| crystal | symmetry | theory | result |
|---|---|---|---|
| BN | P-6m2 | PBEsol | volume of the unit cell (2 atoms) 11.56 Å³ |
| ScNiSi | P-62m | optPBE-vdW | volume of the unit cell (9 atoms) 133.8 Å³ |
| AlGaP₂ | P4/mmm, tetragonal | r2SCAN | volume of the unit cell 65.85 Å³; number of atoms in the cell 4 |
| Pb₆(Te₂O₆)(TeO₃)₂Br₄ | C2/m, monoclinic | r2SCAN | volume of the unit cell (52 atoms) 1046 Å³ |
| C₁₆H₁₄N₄O₅ | P1̄, triclinic | r2SCAN+rVV10 | volume of the unit cell (Z = 2) 730.1 Å³; volume per atom 9.360 Å³ |
| Ge₄TeSe₇ | P3m1, trigonal | PBEsol | volume of the unit cell 279.8 Å³; number of formula units Z 1 |
| rutile SnO2 | P42/mnm | PET-OMAD-S+D3(BJ) (machine-learned potential) | volume of the unit cell (6 atoms) 72.08 Å³ |
| LuInV₂O₈ | I4̄, tetragonal | optB86b-vdW | volume of the unit cell (Z = 2) 270.3 Å³; volume per atom 11.26 Å³ |
| Y2O2Te | I4/mmm | r2SCAN+rVV10 | volume of the unit cell (10 atoms) 189.5 Å³; volume per atom 18.95 Å³ |
| CoCu₅Sn₆ | P3̄m1, trigonal | PBE | volume of the unit cell 226.8 Å³; number of atoms in the cell 12; volume per atom 18.90 Å³ |
| FeRhPtAl | Pmmm | PBEsol | volume of the unit cell 54.03 Å³; number of formula units Z 1 |
| ZrMnPd₆ | Fm3̄m, cubic | r2SCAN | volume of the unit cell 496.6 Å³; number of formula units Z 4; volume per atom 15.52 Å³ |
| Cr₂MoO₇ | Cm, monoclinic | r2SCAN | volume of the unit cell (Z = 2) 237.0 Å³; volume per atom 11.85 Å³ |
| InSbSe₃ | P3m1, trigonal | r2SCAN+D3(BJ)-ATM | volume of the unit cell 133.1 Å³; number of formula units Z 1; volume per atom 26.63 Å³ |
| Mg6Ge9N16 | P1 | r2SCAN | volume of the unit cell (Z = 1) 371.4 Å³ |
| Na3CoO(CO3)2 | P1 | r2SCAN+U | volume of the unit cell (13 atoms) 172.1 Å³; volume per atom 13.24 Å³ |